Simulation summary

According to r2SCAN, the Ge 3d core level of YWGe3 (P63/mmc) (reference: germanium, in space group 227) has a core-level binding energy referenced to the Fermi level of 29.23 eV, a ΔBE of -0.13 eV, a core-level binding energy shift due to initial-state effects of 0.20 eV and a screening contribution to the core-level shift of -0.33 eV.